Calculations on Mn<sub>2</sub>CoZn (space group P4mm) with HSE12s yield a magnetic moment of 11.05 μB per formula unit.
Calculations on KAg<sub>23</sub>Ni<sub>7</sub>InF<sub>48</sub> (space group P1) with r²SCAN+U yield a net moment per formula unit of 7.00 μB.
Calculations on Fe6SiP2 (space group P-62m) with r²SCAN yield a magnetic moment of 12.35 μB/formula unit.
With r²SCAN+rVV10, we obtain for KCaAs (space group P6<sub>3</sub>/mmc) a total magnetic moment of 0.00 μB per formula unit.
With PBE+U, we obtain for NaAsVO<sub>4</sub> (space group R-3) a total magnetic moment of 0.00 μB per formula unit.
With r²SCAN, we obtain for Ta<sub>8</sub>Co (space group I4/mmm) a total spin moment of 0.34 μB/formula unit.
Calculations on CaY<sub>2</sub>Se<sub>4</sub> (space group I-42d) with r²SCAN+rVV10 yield a total spin moment of 0.00 μB/formula unit.
With r²SCAN, we obtain for Sr<sub>2</sub>Pd<sub>5</sub>Sb<sub>3</sub> (space group Ibam) a magnetic moment of 0.00 μB per formula unit.
With LDA, we obtain for holmium monoantimonide (HoSb) (space group Fm-3m) (remark: other calculations of this phase find no net moment) a magnetic moment per formula unit of 3.75 μB.
With GGA-PBEsol, we obtain for vanadium(IV) oxide (VO<sub>2</sub>) (space group C2/m) a magnetic moment per formula unit of 1.00 μB.
Calculations on BaPbBr4 (space group P4/mmm) with r²SCAN+rVV10 yield a magnetic moment of 0.00 μB/formula unit.
With r²SCAN, we obtain for Mn2Os(CN)6 (manganese hexacyanoosmate(II)) (space group No. 162) a magnetic moment per formula unit of 0.00 μB.
Calculations on In<sub>2</sub>V<sub>2</sub>O<sub>7</sub> (space group C2/m) with r²SCAN+U (remark: the magnetic order is undecided) yield a total magnetic moment per formula unit of 2.00 μB.
With r²SCAN, we obtain for YCo<sub>3</sub>Ti<sub>2</sub>N<sub>4</sub> (space group P2/m) (remark: the magnetic order is undecided) a net moment of 5.65 μB/formula unit.
Calculations on L12 Fe<sub>3</sub>Ge with GGA-PBEsol yield a net moment of 6.26 μB/formula unit.
With vdW-DF-cx, we obtain for Ba<sub>3</sub>IrO<sub>6</sub> (space group C2/m) (remark: other calculations of this phase find no net moment) a net moment of 2.91 μB/formula unit.
Calculations on Tl<sub>6</sub>CdBr<sub>8</sub> (space group Fm-3m) with r²SCAN+rVV10 yield a total magnetic moment of 0.00 μB/formula unit.
With optB86b-vdW, we obtain for tungsten(IV) selenide (WSe<sub>2</sub>) (space group P-62c) a magnetic moment per formula unit of 0.00 μB.
With r²SCAN, we obtain for LaPd<sub>2</sub> (space group Fd-3m) a magnetic moment per formula unit of 0.00 μB.
With GGA-PBEsol, we obtain for VMnFeGa (space group P4<sub>2</sub>/mmc) (remark: another spin order may be lower) a magnetic moment per formula unit of 0.94 μB.
With r²SCAN, we obtain for Hf<sub>2</sub>GeP (space group P6<sub>3</sub>/mmc) a net magnetic moment of 0.00 μB/formula unit.
With vdW-DF, we obtain for NiVO<sub>3</sub> (space group Cmcm) (remark: other calculations of this phase find no net moment) a magnetic moment of 2.44 μB/formula unit.
Calculations on CsRbCdNiF<sub>6</sub> (space group F-43m) with GGA-PBEsol (remark: not the ground state) yield a net moment per formula unit of 2.0 μB.
With r²SCAN, we obtain for RuRhIrZnGa<sub>2</sub>Ge<sub>2</sub> (space group Pnn2) a net moment of 0.00 μB/formula unit.
With r²SCAN+rVV10, we obtain for LaB3N4 (space group P-62c) a total magnetic moment of 0.00 μB per formula unit.
Calculations on Na<sub>3</sub>Ag<sub>2</sub>Au<sub>7</sub> (space group R-3m) with r²SCAN yield a net magnetic moment of 0.00 μB/formula unit.
Calculations on vanadium dioxide fluoride (VO<sub>2</sub>F) (space group P4/n) with r²SCAN+rVV10 yield a net moment per formula unit of 0.00 μB.
Calculations on LaMg2Cu9 (space group P63/mmc) with r²SCAN yield a net magnetic moment of 0.00 μB/formula unit.
Calculations on HfZn<sub>3</sub> (space group Imma) with r²SCAN yield a magnetic moment of 0.00 μB/formula unit.
Calculations on BeMn2O4 (space group Pnma) with HSE yield a total magnetic moment of 4.00 μB/formula unit.
With GGA-PBE, we obtain for Hf<sub>4</sub>Nb<sub>2</sub>O<sub>13</sub> (space group P-1) a magnetic moment per formula unit of 0.00 μB.
Calculations on MnFe2Pt3 (space group P4/mmm) with HSE03 (remark: not the ground state) yield a magnetic moment of 12.57 μB per formula unit.